DFT results

At the DFT (PBEsol) level, InAlP2 (C2/m) shows a unit-cell volume of 145.0 Å³ and a number of formula units Z of 2.